[r2SCAN meta-GGA] Hg3SSe2 in P3m1 (remark: without LO-TO splitting): highest zone-center phonon frequency = 265 cm-1
[r²SCAN+U] manganese(III) metaphosphate in Pccn (remark: has imaginary modes; without LO-TO splitting): highest zone-center phonon frequency = 1331 cm-1
[r2SCAN meta-GGA] W2SnMg4O12 in R-3 (remark: without LO-TO splitting): highest zone-center phonon frequency = 838 cm-1
[r2SCAN meta-GGA] Mo3ZrCs2O12 in C2/c (remark: without LO-TO splitting): highest zone-center phonon frequency = 972 cm-1